Computed values

When YPt2Ge2 (P4/nmm) is calculated with r²SCAN (remark: metallic, and in good metals electrons carry most of the heat), the K/G is 6.94, the longitudinal sound velocity vL is 3.90 km/s, the transverse sound velocity is 1.35 km/s, the average elastic wave velocity vm is 1.54 km/s, the Debye temp. is 174 K and the κph,min is 0.53 W/(m·K). When Ni5Pt4Cu (C2/m) is calculated with r²SCAN (remark: metallic, and in good metals electrons carry most of the heat), the K/G is 2.52, the longitudinal sound velocity vL is 4.77 km/s, the transverse sound velocity is 2.43 km/s, the average elastic wave velocity vm is 2.72 km/s, the Debye temp. is 347 K and the κph,min is 0.98 W/(m·K). We ran r2SCAN+rVV10 on Y6Bi2SbTe3 (C2/m) (remark: metallic, and in good metals electrons carry most of the heat) and found that its K/G is 1.73, its longitudinal sound velocity vL is 4.10 km/s, its transverse sound velocity is 2.34 km/s, its average elastic wave velocity vm is 2.60 km/s, its Debye temp. is 250 K and its κph,min is 0.51 W/(m·K). We ran r²SCAN on Mg12InSn3 (P4/mmm) (remark: metallic, and in good metals electrons carry most of the heat) and found that its K/G is 1.78, its longitudinal sound velocity vL is 4.82 km/s, its transverse sound velocity is 2.73 km/s, its average elastic wave velocity vm is 3.04 km/s, its Debye temp. is 322 K and its κph,min is 0.73 W/(m·K).